Calculated properties

hcp nickel (No. 194) was studied in r²SCAN, where its volume of the conventional unit cell equals 21.13 Å³ and its number of atoms in the cell equals 2.

Ni2In2SnSb (No. 115) was studied in MACE-MPA-0 (machine-learned potential), where its volume of the conventional unit cell (Z = 1) equals 123.4 Å³.

Within optB88-vdW, InSeBr (indium selenobromide) (No. 156) is found to have a volume of the conventional unit cell (3 atoms) of 86.59 Å³ and a volume per atom of 28.86 Å³.

LuRuO4 (C2/c) was studied in r²SCAN, where its volume of the conventional unit cell (Z = 4) equals 276.0 Å³.

Ta3C (No. 166) was studied in r²SCAN, where its volume of the conventional unit cell (hexagonal axes) equals 180.7 Å³ and its number of formula units Z equals 3.

SbAgSn2Al2 (No. 187) was studied in PET-OMat-S (machine-learned potential), where its volume of the conventional unit cell equals 139.0 Å³ and its number of formula units Z equals 1.

Al7NAs6 (No. 160) was studied in PBEsol, where its volume of the conventional unit cell (hexagonal axes) equals 879.9 Å³ and its number of atoms in the cell equals 42.

Within r²SCAN, PtSn3S8 (No. 166) is found to have a volume of the conventional unit cell (hexagonal axes) of 827.5 Å³ and a number of formula units Z of 3.

In2ZrF6 (No. 12) was studied in PBEsol, where its volume of the conventional unit cell (18 atoms) equals 343.5 Å³ and its volume per atom equals 19.08 Å³.

In2GaPAs2 (No. 156) was studied in PET-OMAD-S (machine-learned potential), where its volume of the conventional unit cell (Z = 1) equals 153.0 Å³.

Within PBEsol, Zr3NbN4 (No. 123) is found to have a volume of the conventional unit cell (Z = 1) of 91.74 Å³.

Within PBEsol, CaZn2WO6 (R3) is found to have a volume of the conventional unit cell (hexagonal axes, Z = 3) of 354.2 Å³.

L12 ZrAl3 (Pm-3m) was studied in HISS+SOC, where its volume of the conventional unit cell (Z = 1) equals 67.77 Å³ and its volume per atom equals 16.94 Å³.

Within r²SCAN, CaF2-type platinum dialuminide is found to have a volume of the conventional unit cell of 205.5 Å³ and a number of formula units Z of 4.

Sc2Pt3Sn (P-3m1) was studied in PBEsol, where its volume of the conventional unit cell (Z = 2) equals 209.4 Å³ and its volume per atom equals 17.45 Å³.

Within LDA, SiH3Br (monobromosilane) (No. 31) is found to have a volume of the conventional unit cell (10 atoms) of 145.3 Å³.

Within HSE06, Ga2GeSiS2 (No. 11) is found to have a volume of the conventional unit cell of 281.6 Å³ and a number of formula units Z of 2.

MnCoNi10 (No. 12) was studied in SOGGA, where its volume of the conventional unit cell equals 250.5 Å³, its number of formula units Z equals 2 and its volume per atom equals 10.44 Å³.

Ni2CuIn (P4/mmm) was studied in r²SCAN, where its volume of the conventional unit cell equals 51.62 Å³ and its number of atoms in the cell equals 4.

Within r²SCAN+rVV10, KOsONCl5 (No. 11) is found to have a volume of the conventional unit cell of 429.8 Å³ and a number of formula units Z of 2.

Within HSE06, Ca3Cu12RhSn16O48 (P1) is found to have a volume of the conventional unit cell (Z = 1) of 897.6 Å³.

HfTe2 (P-3m1) was studied in r²SCAN+rVV10, where its volume of the conventional unit cell equals 92.66 Å³ and its number of formula units Z equals 1.

Cu2HfTe3 (C2/m) was studied in SevenNet-0 (machine-learned potential), where its volume of the conventional unit cell (Z = 4) equals 611.5 Å³ and its volume per atom equals 25.48 Å³.

L10 VPt was studied in MS2, where its volume of the conventional unit cell equals 27.74 Å³ and its number of formula units Z equals 1.